{"compound": "Cm3P2S", "space_group": "Immm", "method": "r²SCAN", "bulk resistivity times mean free path along the axis where the product is largest [×10⁻¹⁶ Ω m²]": 51.1}